{"compound": "Sc3TeSe", "space_group": "R3m", "method": "a learned potential, on a structure that the potential relaxed and DFT didn't", "volume after relaxation with a machine-learning interatomic potential instead of DFT [A^3/atom]": 23.43, "MLIP formation energy (MLIP-relaxed structure, no DFT relaxation) [eV/atom]": -1.162, "ΔE_MLIP vs. competing phases (MLIP-relaxed, not DFT-relaxed) [meV atom⁻¹]": 108}
{"compound": "KCe2Br8", "space_group": "P-1", "method": "HSE06 hybrid DFT", "calculated single-spin-channel band gap [eV]": 4.51}
{"compound": "Mg6OSe5", "space_group": "No. 157", "method": "DFT (PBEsol)", "total (electronic + ionic) dielectric constant": 8.0}
{"compound": "AsGa3H3P3", "space_group": "No. 186", "system": "non-spin-polarized", "method": "HSEsol", "formation energy [eV/atom]": -0.26}
{"compound": "Ga5Al3As8", "space_group": "P3m1", "method": "r2SCAN meta-GGA", "softest optical mode frequency at q = 0 (negative if unstable) [1/cm]": 31.48, "mean phonon thermal conductivity κ_ph at a temperature of 300 K [W/mK]": 31.96, "phonon thermal conductivity perpendicular to the c-axis at room temperature [W/mK]": 37.48, "κ_L along the c axis at room temperature [W/mK]": 20.91, "average lattice thermal conductivity of the isotopically pure crystal at room temperature [W/mK]": 32.47}
{"compound": "Gd2O4Sr", "space_group": "No. 62", "method": "PBEsol, at the ground state's structure", "predicted Ce³⁺ 5d level position below the host CBM [eV]": 0.30}
{"compound": "Nb5O9Sr2", "space_group": "No. 123", "system": "neutral V_Nb center, Nb-rich environment, lattice site 2h, frac. coords 0.5 0.5 0.34", "method": "r2SCAN meta-GGA", "energy of formation with atoms fixed at their unrelaxed positions [eV]": 4.17, "total magnetic moment change ΔM [Bohr magnetons]": 0.0}
{"compound": "K2MnSb2Se6", "space_group": "C2/m", "method": "r²SCAN+rVV10", "μ_Mn [Bohr magnetons]": 3.80}
{"compound": "diuranium oxide phosphate", "space_group": "No. 64", "method": "r²SCAN+U", "ω_max [1/cm]": 1245, "average phonon frequency [1/cm]": 436, "Debye temperature from the mean phonon frequency [K]": 836, "largest phonon band gap [1/cm]": 170, "zero-point energy (ZPE) [meV atom⁻¹]": 81.0, "c_V(298 K) [J g⁻¹ K⁻¹]": 0.331}
{"compound": "I4/mmm Y2BiO2(001) on Fd-3m Si(100)", "method": "r²SCAN+rVV10", "shortest distance across the interface [Å]": 3.38, "interface dipole Δ [eV]": -1.25}
{"compound": "La2Pd3GaAl4", "space_group": "P-4m2", "method": "r2SCAN meta-GGA", "N_5d(E_F) of La in states/(eV·La atom)": 0.99, "N_4f(E_F) of La in states/(eV·La atom)": 0.080, "N_4d(E_F) of Pd in states/(eV·Pd atom)": 0.21, "N_4s(E_F) of Ga in states/(eV·Ga atom)": 0.033, "N_4p(E_F) of Ga in states/(eV·Ga atom)": 0.21, "N_3p(E_F) of Al in states/(eV·Al atom)": 0.63}
{"compound": "IrLa2Ni", "space_group": "No. 38", "method": "r2SCAN meta-GGA", "number of electrons in occupied 5d states per Ir atom": 8.1, "occupied Ir 5d band center relative to the Fermi level [eV]": -2.48}
{"compound": "CdSSeZn", "space_group": "No. 156", "method": "r²SCAN + SOC", "intrinsic electrical conductivity divided by the relaxation time at 900 K [×10¹⁸ per Ω m s]": 0.00020}
{"compound": "Cl6Li2Mo", "space_group": "No. 148", "method": "r²SCAN+U+rVV10", "average volume per atom [A^3/atom]": 21.4}
{"compound": "Li2SO4·H2O", "space_group": "No. 4", "method": "r2SCAN meta-GGA", "remark": "signs depend on the cell's orientation", "piezoelectric constant e14 [C m⁻²]": -0.06, "piezoelectric constant e16 [C m⁻²]": 0.02, "piezoelectric constant e21 [C m⁻²]": -0.26, "piezoelectric constant e22 [C m⁻²]": -0.81, "piezoelectric constant e23 [C m⁻²]": -0.19, "piezoelectric constant e25 [C m⁻²]": 0.00}
{"compound": "CuAsP", "space_group": "P21/c", "method": "r2SCAN meta-GGA", "m_e* at 6° from the ab-plane normal [m_0]": 0.37, "electron effective mass along the b axis [m_0]": 0.47, "electron effective mass in a direction tilted 6 degrees from the a axis [m_0]": 0.56}